Calculated properties

[r2SCAN meta-GGA] La3Zn3Sn2 (Cmcm), 119Sn Mössbauer spectrum: isomer shift against CaSnO3 or SnO2 (Sn) = 1.78 mm/s, quadrupole splitting (Sn) = 0.68 mm/s, field gradient Vzz (Sn) = -7.40 ×10²¹ V/m², field gradient's asymmetry (Sn) = 0.82
[r2SCAN meta-GGA] BaSrAgSn (F-43m), 119Sn Mössbauer effect: isomer shift against CaSnO3 or SnO2 (Sn) = 2.09 mm/s, quadrupole splitting (Sn) = 0.00 mm/s
[r2SCAN meta-GGA] Y2Ni4Ga3Sn (P-4m2), 119Sn Mössbauer effect: isomer shift against CaSnO3 or SnO2 (Sn) = 1.57 mm/s, quadrupole splitting (Sn) = 0.81 mm/s, field gradient Vzz (Sn) = -9.81 ×10²¹ V/m², field gradient's asymmetry (Sn) = 0.00
[r2SCAN+rVV10] NaSn(HPO4)F (Pnma), 119Sn Mössbauer effect: isomer shift against CaSnO3 or SnO2 (Sn) = 3.15 mm/s, quadrupole splitting (Sn) = 2.29 mm/s, field gradient Vzz (Sn) = -27.6 ×10²¹ V/m², field gradient's asymmetry (Sn) = 0.03